{"compound": "Bi2TiO5", "space_group": "No. 62", "method": "DFT-HSE06", "electronic dielectric constant": 4.97, "optical refractive index": 2.23, "birefringence δ": 0.139, "sub-bandgap reflectance": 0.145, "electronic polarizability volume [Å³ per formula unit]": 16.6}
{"compound": "MnPtGeO6", "space_group": "No. 163", "method": "DFT-HSE06", "electronic dielectric constant": 7.96, "optical refractive index": 2.82, "birefringence δ": 0.010, "sub-bandgap reflectance": 0.227, "electronic polarizability volume [Å³ per formula unit]": 14.6}
{"compound": "Sm3CuSnS7", "space_group": "P63", "method": "DFT-r2SCAN", "electronic dielectric constant": 7.08, "ionic contribution to the dielectric constant": 7.90, "optical refractive index": 2.66, "birefringence δ": 0.041, "sub-bandgap reflectance": 0.206, "electronic polarizability volume [Å³ per formula unit]": 42.6}
{"compound": "LuBiO3", "space_group": "No. 15", "method": "DFT-r2SCAN", "electronic dielectric constant": 4.64, "ionic contribution to the dielectric constant": 21.1, "optical refractive index": 2.15, "birefringence δ": 0.104, "sub-bandgap reflectance": 0.134, "electronic polarizability volume [Å³ per formula unit]": 10.1}
{"compound": "YTa3O9", "space_group": "No. 11", "method": "DFT-HSE06", "electronic dielectric constant": 4.52, "optical refractive index": 2.13, "birefringence δ": 0.094, "sub-bandgap reflectance": 0.130, "electronic polarizability volume [Å³ per formula unit]": 20.7}
{"compound": "CdZr2O5", "space_group": "No. 63", "method": "DFT-HSE06", "electronic dielectric constant": 3.78, "wavenumber of the lowest optical phonon at the Γ point [cm-1]": 74, "highest zone-centre vibrational frequency including the LO shift [cm-1]": 796}
{"compound": "LaOSe", "space_group": "No. 64", "method": "DFT-HSE06", "electronic dielectric constant": 6.16, "optical refractive index": 2.48, "birefringence δ": 0.470, "sub-bandgap reflectance": 0.181, "electronic polarizability volume [Å³ per formula unit]": 9.51}
{"compound": "SrCaZnSbAs", "space_group": "No. 36", "method": "r²SCAN and r²SCAN+rVV10", "electronic dielectric constant": 10.1, "ionic contribution to the dielectric constant": 6.31, "optical refractive index": 3.18, "birefringence δ": 0.093, "sub-bandgap reflectance": 0.272, "electronic polarizability volume [Å³ per formula unit]": 24.5}
{"compound": "Ba3GeO5", "space_group": "No. 160", "expt.": "Ba3GeO5 (tetragonal): refractive index = 1.91 (at 589 nm, greatest principal value)", "method": "DFT-HSE06", "electronic dielectric constant": 3.23, "optical refractive index": 1.80, "birefringence δ": 0.005, "sub-bandgap reflectance": 0.081, "electronic polarizability volume [Å³ per formula unit]": 17.7}
{"compound": "SrCo3(CO3)4", "space_group": "No. 146", "method": "r²SCAN+U and HSE06", "electronic dielectric constant": 3.01, "optical refractive index": 1.74, "birefringence δ": 0.195, "sub-bandgap reflectance": 0.072, "electronic polarizability volume [Å³ per formula unit]": 20.4, "max. polar LO freq. [cm-1]": 1609}
{"compound": "orthorhombic zinc metasilicate pyroxene", "expt.": "ZnSiO3 (amorphous): refractive index = 1.65 (at 589 nm)", "method": "DFT-r2SCAN", "electronic dielectric constant": 3.06, "ionic contribution to the dielectric constant": 5.22, "optical refractive index": 1.75, "birefringence δ": 0.036, "sub-bandgap reflectance": 0.074, "electronic polarizability volume [Å³ per formula unit]": 5.38}
{"compound": "NaAs", "space_group": "No. 14", "method": "DFT-HSE06", "electronic dielectric constant": 8.17, "optical refractive index": 2.86, "birefringence δ": 0.520, "sub-bandgap reflectance": 0.232, "electronic polarizability volume [Å³ per formula unit]": 7.88}